Cu2FeS3 in Pnma / r²SCAN / largest atomic moment 3.32 μB / magnetisation 0.00 T / size of the spin polarisation at Fermi level 0.00 % / lead of parallel spins over the best other order -62 meV per magnetic atom
VNi9Si2 in P4/mmm / r²SCAN / states at the Fermi level per eV per atom of its element (V 3d) 1.05 / states at the Fermi level per eV per atom of its element (Ni 3d) 0.33 / states at the Fermi level per eV per atom of its element (Si 3p) 0.24
Co3In2O8 in C2/m, no. 12, (110) surface, O-terminated, with O and In beneath / r²SCAN / work function 5.41 eV
BBr12Sc7 in R-3, no. 148 / r2SCAN+rVV10 shifted to the HSE06 gap / refractive index at 589 nm (across c) 3.26 / refractive index at 589 nm (along c) 2.05
La3O16SrV4 in P-4m2, no. 115 / HSE06 / sizes of the largest moments within atomic spheres (O) 0.21 μB / sizes of the largest moments within atomic spheres (V) 0.14 μB
N3PSi in P21, no. 4, holes / HSE06 + spin-orbit coupling / highest power factor over relaxation time (300 K) 18 ×10¹⁰ W/(m K² s) / highest power factor over relaxation time (600 K) 41 ×10¹⁰ W/(m K² s) / highest power factor over relaxation time (900 K) 56 ×10¹⁰ W/(m K² s)
Fe5Te4 in I4/m, no. 87 / PBEsol / formation energy -0.04 eV per atom
IrNbO6Sr2 in Fm-3m, no. 225 / HSE06 / calculated least direct gap 3.15 eV / calculated band gap with spin-orbit coupling 2.82 eV / calculated least direct gap with spin-orbit coupling 2.97 eV
As3La2Rh6 in P-62m, no. 189 / r²SCAN / states at the Fermi level per eV per atom of its element (La 5d) 0.18 / states at the Fermi level per eV per atom of its element (La 4f) 0.036 / states at the Fermi level per eV per atom of its element (Rh 4d) 0.90 / states at the Fermi level per eV per atom of its element (As 4s) 0.025 / states at the Fermi level per eV per atom of its element (As 4p) 0.24
IrLiMgO4 in Imma, no. 74 / r²SCAN / energy above hull 22 meV/atom / cohesive energy 4.86 eV/atom / density 6.22 g/cm³ / formation energy with spin-orbit coupling -1.760 eV/atom
BiLa3O3 in C2/m, no. 12 / r²SCAN / energy above hull 0.0 meV/atom / cohesive energy 6.26 eV/atom / density 7.09 g/cm³ / formation energy with spin-orbit coupling -3.023 eV/atom
Ge5Pt3Y2 in Cmc21, no. 36 / linear response in r2SCAN / electron-phonon coupling λ 0.47
K2RhS2 in Immm, no. 71 / HSE06 / calculated least direct gap 1.41 eV
NiZn8 in I4/mmm, no. 139 / r²SCAN / states at the Fermi level 0.22 per eV per atom
GePdPrSi in Cmcm, no. 63 / r²SCAN / volume 20.0 Å³ per atom
ordered Sn0.25Si0.25Ge0.5 in Pmm2, no. 25 / LDA / formation energy 0.08 eV per atom
AlLiPdSc in F-43m, no. 216 / r²SCAN / plasma frequency 4.02 eV / rms Fermi velocity 3.64 ×10⁵ m/s / resistivity times mean free path 11.6 ×10⁻¹⁶ Ω m²
FeMo3V3 in P21/m, no. 11 / r²SCAN / electrons per atom (filled shells, V 3d) 3.9 / band centre from the Fermi level (filled shells, V 3d) -1.77 eV / electrons per atom (filled shells, Mo 4d) 5.3 / band centre from the Fermi level (filled shells, Mo 4d) -2.65 eV / electrons per atom (filled shells, Fe 3d) 6.7 / band centre from the Fermi level (filled shells, Fe 3d) -2.71 eV
Cu6IO8Tl in Fm-3m, no. 225 / r²SCAN / electrons per atom (filled shells, I 5p) 5.6 / band centre from the Fermi level (filled shells, I 5p) -2.38 eV / electrons per atom (filled shells, O 2p) 5.0 / band centre from the Fermi level (filled shells, O 2p) -4.19 eV
BaBiFMg in P4/nmm, no. 129, Al(Mg) / HSE06 / transition level above valence band (+1/0) 1.48 eV / transition level below conduction band (+1/0) 0.02 eV
CsGd2CuS4 in Cmcm / HSE06 / calculated band gap 1.93 eV
Au2Ge2Sr in I4/mmm, no. 139 / r²SCAN / wavelength (dip in reflectance) 620 nm / reflectance (dip in reflectance) 42 %
Al3Cu4InLa2 in P-4m2, no. 115 / r²SCAN / colour CIELAB (L*) 76 / colour CIELAB (a*) 1 / colour CIELAB (b*) -2 / colour CIELAB (C*) 2
tetragonal MnIr(110) on top of cubic SrMg(100) / r2SCAN+rVV10 / work of separation 2.86 J/m² / shortest distance across 2.56 Å / contact potential 1.48 eV
Br8Li6Ni in Fm-3m, no. 225 / HSE06 / sizes of the largest moments within atomic spheres (Ni) 1.66 μB
C6H8ClNO3 in P21/c, no. 14 / HSE06 / calculated band gap 4.17 eV
La8Sb3SnTe4 in R-3m, no. 166 / r2SCAN+rVV10 / plasma frequency 3.56 eV / rms Fermi velocity 6.70 ×10⁵ m/s / resistivity times mean free path 26.5 ×10⁻¹⁶ Ω m² / lowest plasma frequency 3.55 eV / highest plasma frequency 3.56 eV / resistivity times mean free path along best axis 26.5 ×10⁻¹⁶ Ω m²
PaRb3S8 in I-42m, no. 121 / r2SCAN+rVV10 / electron mass (in the ab plane) 11 m_e / electron mass (along c) 14 m_e
Mg6ZnAl in Amm2 / PBEsol / electron-phonon coupling constant λ 0.444 / electrons' mean free path at 300 K 10.99 nm
Ba2O8Pu3 in C2/m, no. 12 / r²SCAN / formation energy -3.30 eV per atom
WSe2/In2Se3-tet heterobilayer / r2SCAN+rVV10 with HSE06 band edges (remark: this method failed a lab check: barrier for holes) / hole barrier from the lower sheet into the upper -0.233 eV
HgMg3Se3Te in P3m1, no. 156, +2.4% biaxial strain parallel to (11-20) / r²SCAN / volume 29.3 Å³ per atom